Simulation summary

* La1 Np2 Se6 Tl3 (C2/m): HSE06 calculated least direct gap 2.31 eV
* Ge1 Pt1 U1 (Pnma): r2SCAN mean Bader basin volume (U) 20.3 Å³, mean Bader basin volume (Pt) 22.7 Å³, mean Bader basin volume (Ge) 17.3 Å³
* Co1 Ni4 Ru3 (Cmm2): PBEsol+DMFT largest lasting moment of a d shell in the paramagnet 0.617 μB, largest instantaneous moment of a d shell 1.604 μB, mass enhancement of the quasiparticles 1.635
* Cd1 Eu3 O1 (Pm-3m): r2SCAN+rVV10 mean Bader charge (Eu) 1.08 e, mean Bader charge (Cd) -1.75 e, mean Bader charge (O) -1.48 e
* BaZn2 (Imma): r2SCAN interband ε2 (0.5 eV) 69, interband ε2 (0.75 eV) 55, interband ε2 (1 eV) 33, interband ε2 (1.25 eV) 20, interband ε2 (1.5 eV) 14, interband ε2 (2 eV) 17
* Ca2PuO4 (Pbam): r2SCAN+U formation energy -3.39 eV per atom
* Co5 Mg1 (P-62m), with the lattice vectors of MgRh5: PBEsol (remark: doubtful: a control may not isolate what it is meant to, or may not be quite as described; without LO-TO splitting) highest zone-center phonon 321 cm⁻¹
* Ag1 Br7 Rb2 (I4/mmm): r2SCAN calculated band gap 0.65 eV
* ordered ZnSe0.2Te0.8 (I-4m2): r2SCAN lowest optical phonon at the zone centre (negative if imaginary) 44.54 cm⁻¹, mean lattice thermal conductivity at 300 K 11.53 W/(m K), lattice thermal conductivity across the c axis at 300 K 12.79 W/(m K), mean lattice thermal conductivity at 300 K with a single isotope of each element 11.93 W/(m K)
* Ca1 Mg1 Zn17 (R3m): r2SCAN colour CIELAB (L*) 89, colour CIELAB (a*) -1, colour CIELAB (b*) -1, colour CIELAB (C*) 2
* Hf2SSe3 (Pmn21), sheet, 1 layer: HSE06+D3 surface electron affinity 4.86 eV
* Ag3 Ba1 Si1 (I4mm): r2SCAN resistivity times mean free path along worst axis 27.4 ×10⁻¹⁶ Ω m²